Compound; Symmetry; Theory; Result
K3EuGe2O7; P6_3/mmc, #194; hybrid DFT (HSE06); calculated minimum direct band gap 3.78 eV
59.2SiO2-21.8Y2O3-19La2O3 glass (mol%); -; a learned potential; "mass density 4.472 g/cm³; atomic density (N) 70.012 atoms/nm³; average cation CN 5.714"
MgCo4Si6; I-42m, #121; DFT (r2SCAN); "small-sphere absorption in water over the 400–700 nm range 8.2 μm²/μm³; small-sphere absorption in water over the 700–1350 nm range 6.0 μm²/μm³"
Ba5NiO2; I4/mmm, #139; DFT (r2SCAN); formation energy per atom -1.27 eV atom⁻¹